Simulation summary

When BaHgGeS<sub>4</sub> (Ama2, No. 40) is calculated with r2SCAN+rVV10, the volume of the unit cell is 741.4 Å³ and the number of formula units Z is 4. When CrMn<sub>2</sub>Co (Fm-3m, No. 225) is calculated with r²SCAN (remark: doubtful: the run may have ended in a false, metastable or unconverged electronic or spin state), the unit-cell volume (Z = 4) is 210.6 Å³. We ran HSE on GaAl<sub>3</sub>SbAs<sub>3</sub> (Pmm2, No. 25) and found that its conventional cell volume is 195.0 Å³ and its number of atoms in the cell is 8. We ran WC on NaF (P63/mmc) and found that its conventional cell volume (4 atoms) is 60.77 Å³. We ran GGA-PBEsol on Cr<sub>7</sub>Al<sub>2</sub> (P-3m1, No. 164) and found that its conventional cell volume (9 atoms) is 106.1 Å³. We ran SCAN+rVV10 on SnS2 (I4/mcm) and found that its cell volume V (Z = 4) is 269.1 Å³. When Pt<sub>3</sub>Al (Fm-3m, No. 225) is calculated with PET-OMat-S (machine-learned potential), the unit-cell volume (Z = 4) is 246.9 Å³ and the volume per atom is 15.43 Å³. When silver aluminum selenide (P4<sub>2</sub>/m, No. 84) is calculated with GGA-PBEsol, the cell volume (Z = 2) is 224.6 Å³ and the volume per atom is 28.07 Å³. When In<sub>3</sub>Al<sub>3</sub>Se<sub>2</sub>Te<sub>4</sub> (Cm, No. 8) is calculated with HSE06+D3, the cell volume V (24 atoms) is 777.6 Å³. When Ba<sub>2</sub>LaAu (P4/mmm, No. 123) is calculated with BEEF-vdW, the unit cell volume (4 atoms) is 164.6 Å³ and the volume per atom is 41.16 Å³. When TaCrFe2Ir12 (Pmm2) is calculated with r²SCAN (remark: not the ground state), the unit cell volume is 226.4 Å³, the number of atoms in the cell is 16 and the volume per atom is 14.15 Å³. When C<sub>2</sub>H<sub>3</sub>AgClN (P2<sub>1</sub>/m, No. 11) is calculated with HSE06+D3(BJ), the cell volume V is 218.7 Å³ and the number of atoms in the cell is 16. When SrIrAs<sub>2</sub> (Cmcm, No. 63) is calculated with r²SCAN, the unit-cell volume is 342.7 Å³ and the number of formula units Z is 4. We ran r2SCAN+SOC on Sn<sub>6</sub>Pb<sub>5</sub>Si (P1, No. 1) and found that its cell volume is 437.9 Å³ and its number of formula units Z is 1. We ran r²SCAN on K<sub>2</sub>PbSeTe (P2<sub>1</sub>/m, No. 11) and found that its cell volume (10 atoms) is 413.4 Å³. We ran MACE-MPA-0 (machine-learned potential) on YLuSbBi (R3m, No. 160) and found that its unit cell volume (hexagonal axes, 12 atoms) is 360.4 Å³. We ran SCAN on KBaP (F-43m, No. 216) and found that its cell volume (12 atoms) is 444.9 Å³ and its volume per atom is 37.07 Å³. When Mn<sub>4</sub>Al<sub>3</sub>GaGe<sub>4</sub> (I4mm, No. 107) is calculated with PET-OMat-S (machine-learned potential), the unit-cell volume is 358.4 Å³ and the number of formula units Z is 2. We ran PET-MAD-S 1.6+D3(BJ) (machine-learned potential) on K<sub>2</sub>TaNbO<sub>6</sub> (P4/mmm, No. 123) and found that its volume of the unit cell (10 atoms) is 126.7 Å³. When Sn<sub>2</sub>S<sub>3</sub>Se (Cm, No. 8) is calculated with rev-vdW-DF2, the unit cell volume is 286.4 Å³ and the number of formula units Z is 2. When BaSrTiNbO<sub>6</sub> (Pmmm, No. 47) is calculated with GGA-PBEsol, the conventional cell volume (10 atoms) is 127.4 Å³. We ran PET-OMat-S (machine-learned potential) on Co<sub>2</sub>AlFe (P4/mmm, No. 123) and found that its cell volume V (4 atoms) is 46.20 Å³. We ran vdW-DF3-opt1 on Ba<sub>4</sub>Pt<sub>2</sub>AuZn (P-6m2, No. 187) and found that its volume of the conventional unit cell (Z = 1) is 295.8 Å³. When YSc<sub>2</sub>Te (Cmcm, No. 63) is calculated with r²SCAN, the unit-cell volume is 410.1 Å³, the number of formula units Z is 4 and the volume per atom is 25.63 Å³.